First-principles data

crystal, space group, theory, E above hull [meV per atom], cohesive energy (E_coh) [eV/atom], ρ [g cm⁻³], formation energy per atom including spin-orbit coupling [eV/atom]
Ba6Gd2W3O18, R-3m, r²SCAN, 0.0, 6.38, 7.52, -3.091